DFT results

Task: estimate the r2SCAN+rVV10 result for vacancy-ordered double perovskite Rb2PdBr6 (Fm-3m) (remark: without LO-TO splitting).
Answer: top zone-centre optical mode 258 cm^-1

Q: What does PBEsol give for ZnPt2MgSr (I-4m2)?
A: The lowest optical phonon frequency at Γ (imaginary shown as negative) is 81.87 cm^-1.

Q: What does PBEsol give for Sc4GeO8 (C2/m) (remark: without LO-TO splitting)?
A: The top zone-centre optical mode is 699 cm^-1.

Q: What does r2SCAN-L give for the neutral point defect Pd(Pt) (site 1 of 2) in In4Pd5Pt4 (P-1) (26-atom supercell, referenced to the pure elements) (remark: doubtful: it includes the strain energy of another functional's geometry)?
A: The formation energy is -0.16 eV.

Task: estimate the r2SCAN result for In2RuFeSc2 (Amm2).
Answer: formation energy per atom -0.24 eV/atom

Q: What does PBEsol+DMFT give for Co4Ir3 (R3m)?
A: The maximum PM-phase persistent d-shell moment is 0.890 Bohr magnetons, the maximum equal-time d-shell moment is 1.655 Bohr magnetons and the quasiparticle mass enhancement is 1.957.

Q: What does r2SCAN give for HfAg2Zn3 (P4/mmm)?
A: The average volume of hafnium atoms by Bader partitioning is 16.6 Å³, the average volume of silver atoms by Bader partitioning is 18.0 Å³ and the average volume of zinc atoms by Bader partitioning is 15.0 Å³.

Q: What does r2SCAN give for GaMn5S8 (F-43m)?
A: The compression modulus is 76 GPa.

Task: estimate the r2SCAN result for ZnHf6C4 (Cmcm).
Answer: formation energy per atom -0.88 eV/atom

Task: estimate the SG4 result for SnZn5Ca3Li3 (Imm2).
Answer: formation energy per atom -0.16 eV/atom

Q: What does HSE06 give for CaBaSiS4 (P21/m)?
A: The ε_inf is 4.44, the index of refraction (n) is 2.11, the birefringence is 0.020, the reflectance in the transparent region below the gap is 0.127 and the optical polarizability is 21.8 Å³ per formula unit.

Q: What does HSE06 give for AgCu2F6 (P21/c)?
A: The maximum absolute local magnetic moment on Cu (atomic-sphere integration) is 0.81 Bohr magnetons and the maximum absolute local magnetic moment on Ag (atomic-sphere integration) is 0.62 Bohr magnetons.

Q: What does B3LYP give for Zn6S2Te3Se (Cm)?
A: The computed minimum vertical band gap is 1.725 eV.

Task: estimate the PBEsol result for NiCoW2 (Pmm2).
Answer: V/N 12.8 Å³/atom

Q: What does r2SCAN give for AgPt3Sr2As4 (P-4m2)?
A: The width of the photon-energy range with hyperbolic dispersion is 0.00 eV and the interband ε_2 averaged over 800–2500 nm is 31.

Task: estimate the r2SCAN+rVV10 result for C9H12N2O4 (P21).
Answer: H–O nearest-neighbor distance 0.98 Å, H–N nearest-neighbor distance 1.02 Å, C–H nearest-neighbor distance 1.08 Å, O–N nearest-neighbor distance 1.23 Å and distance between nearest carbon atoms 1.38 Å

Task: estimate the r2SCAN result for Sr2LuRuO6 (P21/c).
Answer: energy separation to the next valence band of the same spin 0.12 eV

Q: What does r2SCAN+rVV10 give for YbBr2 (Pbca)?
A: The Yb phonon band center is 76 cm^-1 and the Br phonon band center is 106 cm^-1.

Q: What does HSE06 give for the point defect N(S) in ordered CuIn0.5Al0.5S2 (I-42m) (remark: further charges may be stable)?
A: The acceptor ionization energy (−/0) is 0.64 eV and the (−/0) thermodynamic transition level below the conduction band edge is 1.12 eV.

Q: What does r2SCAN give for Al4Ru5Mn (P4/mmm)?
A: The shear modulus is 123 GPa, the Young's modulus E is 311 GPa, the ν is 0.26, the crystal density is 8.37 g/cm^3, the K is 218 GPa and the universal elastic anisotropy (A_U) is 0.17.

Q: What does MGGAC give for VSe2 (R3m) (3 GPa)?
A: The maximum local spin moment is 1.131 Bohr magnetons.

Task: estimate the r2SCAN result for ScZrAg (Cmcm).
Answer: compression modulus 86 GPa

Task: estimate the r2SCAN+rVV10 result for PbSe2 (Pnnm).
Answer: V/N 31.2 Å³/atom

Q: What does r2SCAN give for AmLa3O7 (Cmcm)?
A: The E_hull is 0.0 meV/atom, the cohesion energy is 6.53 eV/atom, the crystal density is 7.26 g/cm^3 and the formation energy E_f calculated with spin–orbit coupling (SOC) is -3.494 eV/atom.